r2SCAN gives Mg7Ga5Sn [Imm2] a unit-cell volume (Z = 2) of 534.0 Å³ and a volume per atom of 20.54 Å³. PET-OMat-S+D3(BJ) (machine-learned potential) predicts that CsBaP [P4/nmm] has a unit-cell volume of 252.0 Å³ and a number of formula units Z of 2. PBE predicts that AuCuGe2 [P-3m1] has a unit-cell volume (Z = 1) of 72.03 Å³. HSE06 gives Cd3Hg2Se2Te3 [Cm] a unit-cell volume of 656.1 Å³, a number of atoms in the cell of 20 and a volume per atom of 32.81 Å³. PBE gives double perovskite Ba2NdMoO6 [I4/m] a unit-cell volume (20 atoms) of 316.8 Å³. r²SCAN+U predicts that RaCuP2O7 [P-1] has a unit-cell volume (Z = 2) of 298.1 Å³. HSE06+D3 gives CsCl-type TlI [Pm-3m] a unit-cell volume of 70.90 Å³ and a number of formula units Z of 1. SCAN predicts that NbV3O8 [Cmmm] has a unit-cell volume (Z = 2) of 247.1 Å³ and a volume per atom of 10.29 Å³. r2SCAN gives Pd4SnAs [Pnma] a unit-cell volume of 390.0 Å³ and a number of atoms in the cell of 24. r²SCAN+rVV10 gives SrSn5Te7 [Cmcm] a unit-cell volume (Z = 4) of 1689 Å³. rev-vdW-DF2 predicts that B3N2As [C222] has a unit-cell volume (Z = 4) of 199.5 Å³. PET-OMat-S (machine-learned potential) gives LuAs2P [Pm] a unit-cell volume of 81.34 Å³, a number of atoms in the cell of 4 and a volume per atom of 20.33 Å³. PBEsol+D3(BJ) gives Ca3SiO [Imma] a unit-cell volume of 388.8 Å³ and a number of atoms in the cell of 20. MACE-MPA-0 (machine-learned potential) predicts that Fe2InB2 [Cmmm] (remark: not the ground state) has a unit-cell volume (10 atoms) of 103.7 Å³. PBEsol gives wurtzite gallium phosphide [P63mc] a unit-cell volume of 82.46 Å³ and a number of formula units Z of 2. optB88-vdW predicts that ScWF6 [Fm-3m] has a unit-cell volume of 538.6 Å³ and a number of atoms in the cell of 32. HSE06 predicts that Hg4SrZn3O8 [R-3m] has a unit-cell volume (hexagonal axes, Z = 3) of 725.2 Å³. RPBE+D3 gives Cd2Zn2SiGeS8 [C2/m] a unit-cell volume of 560.0 Å³, a number of formula units Z of 2 and a volume per atom of 20.00 Å³. r2SCAN gives NaGaSe2 [R-3m] (remark: doubtful) a unit-cell volume (hexagonal axes) of 258.1 Å³ and a number of formula units Z of 3. SevenNet-l3i5+D3(BJ) (machine-learned potential) gives HfO2 [Pca21] a unit-cell volume of 133.1 Å³ and a number of atoms in the cell of 12. PBEsol predicts that chalcopyrite BeSnAs2 has a unit-cell volume of 350.3 Å³ and a number of formula units Z of 4. OFR2 predicts that dichromium nitride [Pbcn] has a unit-cell volume of 113.1 Å³, a number of atoms in the cell of 12 and a volume per atom of 9.426 Å³. vdW-DF3-opt2 predicts that Li3SbS4 [I-42m] has a unit-cell volume of 344.3 Å³ and a number of formula units Z of 2. r2SCAN predicts that InAl3Sb3As [P3m1] has a unit-cell volume of 233.0 Å³ and a number of formula units Z of 1.